Computed values

compound  space group  system  theory  remark  result
tetragonal Na₅Co₂S₄Br  No. 107  300 K  DFT (r2SCAN)  -  lattice thermal conductivity along the a axis within a single 100 nm grain 0.95 W/(m·K); lattice thermal conductivity along the b axis within a single 100 nm grain 0.95 W/(m·K); phonon thermal conductivity in the c direction inside one 100 nm grain 1.7 W/(m·K)
tetragonal PdPt₅Ag₂  No. 139  -  DFT (r2SCAN)  -  ΔHf 0.00 eV per atom
La2Pd4Al3Si  P-4m2  -  SevenNet-0 (machine-learned potential)  -  min. optical phonon freq. at Γ (imag. as negative) 11.08 1/cm
Cs2TlAgBr6  Fm-3m  -  HSE06, corrected for spin-orbit coupling  -  ΔHf -1.13 eV per atom
Ti2VSi2  P4/mbm  +1% uniaxial strain along [110]  hybrid DFT (HSE06)  -  min. optical phonon freq. at Γ (imag. as negative) 140.4 1/cm
fenaksite (KNaFeSi₄O₁₀)  -  -  r2SCAN+U  -  width of the fully spin-polarized energy window below the VBM 1.21 eV; fully spin-polarised energy range at the bottom of the conduction band 0.03 eV
LiZn2AlS4  Pmn21  P on S's site  r2SCAN, against HSE06's band edges  -  donor ionisation energy (EC − ED) 3.65 eV; acceptor level above the VBM 1.78 eV; energy separation between the deepest defect level and the nearest band edge 1.78 eV; acceptor-related emission peak energy 1.78 eV; classical capture barrier height in the configuration coordinate diagram 1.28 eV
hexagonal VNi₃  No. 194  -  DFT (LDA)  doubtful: it includes the strain energy of another functional's geometry  ΔHf -0.26 eV per atom
hexagonal NiSn  No. 194  -  DFT (PBEsol)  -  min. optical phonon freq. at Γ (imag. as negative) 138.4 1/cm
monoclinic VFe₂Pt₂  No. 12  -  DFT (r2SCAN)  -  bulk modulus B0 194 GPa
trigonal LaIn₂Ge₂  No. 164  -  DFT (r2SCAN)  -  wavelength of the dip in R(λ) 430 nm; reflectivity at the dip 51 %
Na2Ir(OH)6  P-1  -  r2SCAN+rVV10  has imaginary modes; without LO-TO splitting  highest Γ-point phonon frequency 3730 1/cm
orthorhombic Sc₂ZrGa₄  No. 71  -  DFT (r2SCAN)  -  4p orbital population per Ga atom (occupied states) 2.5; occupied Ga 4p band centre relative to EF -2.85 eV
tetragonal Cu₂ZnCl₄  No. 111  lattice parameters set to Cu₂ZnBr₄ values  DFT (r2SCAN)  without LO-TO splitting  highest Γ-point phonon frequency 249 1/cm
tetragonal Nb₄WSi₃  No. 140  -  DFT (r2SCAN)  -  ΔHf -0.63 eV per atom
tetragonal AgIn₅Se₈  No. 111  -  full matrix elements in PBEsol, on HSE06's bands  -  hole mobility calculated with full matrix elements 4 cm²/Vs
tetragonal BaLa₅Te₈  No. 82  -  r2SCAN+rVV10  -  average Bader volume per Ba atom 26.2 Å^3; average Bader volume per La atom 23.6 Å^3; average Bader volume per Te atom 40.1 Å^3
tetragonal Er₂MgGe₂  No. 127  -  hybrid DFT (HSE06)  -  intrinsic a-axis conductivity normalised by the relaxation time τ at 300 K 140 ×10¹⁸ per Ω m s; intrinsic a-axis conductivity normalised by the relaxation time τ at 600 K 140 ×10¹⁸ per Ω m s; intrinsic a-axis conductivity normalised by the relaxation time τ at 900 K 140 ×10¹⁸ per Ω m s; c-axis electrical conductivity per relaxation time σ/τ of the undoped material at 300 K 260 ×10¹⁸ per Ω m s; c-axis electrical conductivity per relaxation time σ/τ of the undoped material at 600 K 260 ×10¹⁸ per Ω m s; c-axis electrical conductivity per relaxation time σ/τ of the undoped material at 900 K 260 ×10¹⁸ per Ω m s
tetragonal MgAs₂O₄  No. 135  -  DFT (r2SCAN)  -  first-neighbor distance r(As–O) 1.72 Å; first-neighbor distance r(Mg–O) 2.01 Å
rhombohedral MgNiO₂  No. 166  -  r2SCAN+U and HSE06  -  ωLO,max 674 1/cm
C15 PrOs₂  -  -  DFT (r2SCAN)  -  elastic constant C11 210 GPa; elastic constant C12 202 GPa; elastic constant C44 30.7 GPa
tetragonal Ti₅GaSb₂  No. 140  (1 0 1) facet, outermost layer Ti, subsurface Sb  DFT (r2SCAN)  -  half the trace of the surface stress tensor (tensile positive) 1.6 N/m
tetragonal BaMg₂Bi₂  No. 139  -  DFT (r2SCAN)  -  non-SOC r2SCAN band gap 0.48 eV
trigonal ZrHf₂SSe₅  No. 156  -  r2SCAN+rVV10  -  min. optical phonon freq. at Γ (imag. as negative) 17.96 1/cm